{"compound": "Na₂Li₂SrP₂", "space_group": "R3̄m, #166", "method": "LDA", "unit-cell volume (hexagonal axes, Z = 3) [Å³]": 413.5}
{"compound": "CaS₂", "space_group": "Cmcm, #63", "method": "HSE06", "volume of the conventional unit cell [Å³]": 296.6, "number of formula units Z": 4}
{"compound": "CaGa₂S₄", "space_group": "I422, #97", "method": "MACE-MPA-0 (machine-learned potential)", "volume of the conventional unit cell (14 atoms) [Å³]": 314.3, "volume per atom [Å³]": 22.45}
{"compound": "Rb₃Ca₂VMo₂O₁₂", "space_group": "C2/c, #15", "method": "r²SCAN", "volume of the conventional unit cell (80 atoms) [Å³]": 1499}
{"compound": "CrAl₃", "space_group": "I4/mmm, #139", "method": "HISS", "remark": "not the ground state; doubtful", "conventional cell volume (Z = 2) [Å³]": 122.1, "volume per atom [Å³]": 15.27}
{"compound": "MgCdSe₂", "space_group": "P4̄m2, #115", "method": "r2SCAN+rVV10", "conventional cell volume [Å³]": 108.6, "number of formula units Z": 1, "volume per atom [Å³]": 27.14}
{"compound": "Na₂Ca₃Te₄", "space_group": "P4̄3m, #215", "method": "LDA", "cell volume V (9 atoms) [Å³]": 347.4, "volume per atom [Å³]": 38.60}
{"compound": "GaB₂Sb₂P", "space_group": "Amm2, #38", "method": "rVV10", "cell volume [Å³]": 564.1, "number of formula units Z": 4}